Computed values

CoIr3Si4 (Pm) by MACE-MPA-0 (machine-learned potential) → cell volume 110.3 Å³, number of formula units Z 1, volume per atom 13.79 Å³
Tl2Ti2O7 (C2/m) by r²SCAN → unit cell volume 322.6 Å³, number of atoms in the cell 22
Ti4NbAl (Cmcm) by r²SCAN → unit cell volume (Z = 4) 407.0 Å³, volume per atom 16.96 Å³
BiSbS3 (Immm) by PBEsol → cell volume 474.3 Å³, number of formula units Z 4